Calculated properties

trigonal Ca9In3N2 (space group P-3m1) by r²SCAN -> average Bader volume of Ca 16.5 Å3, average Bader volume of In 58.8 Å3, average Bader volume of N 20.2 Å3
RuSe (space group P4/nmm) by r2SCAN+rVV10 -> reflectance at 450 nm 48 %, reflectance at 550 nm 45 %, reflectance at 633 nm 45 %, reflectance at 650 nm 44 %
cubic Ca4MgAu (space group F-43m), copper substitutional on magnesium, 1 in 4 by MACE-MPA-0 (machine-learned potential) -> ΔE_sub 0.4 eV
orthorhombic LiNbO3 (space group Amm2) by r²SCAN -> conduction-band density-of-states effective mass 1.6 mₑ, effective density of states for electrons at T = 300 K 5e+19 per cm³, energy distance from the lowest conduction band to the next 1.69 eV, effective mass of a hole (m*_h) 1.7 mₑ, density of states effective mass of holes 4.6 mₑ, hole effective density of states (Nv) at 300 K 2.5e+20 per cm³